Computed values

[r2SCAN] zirconium titanium silicide (ZrTiSi) in P-62m: unit cell volume (9 atoms) = 158.4 Å³, volume per atom = 17.60 Å³
[MACE-MPA-0 (machine-learned potential)] lead tantalum tin oxide (Pb3TaSn2O9) in P-3m1: unit cell volume (15 atoms) = 212.8 Å³, volume per atom = 14.19 Å³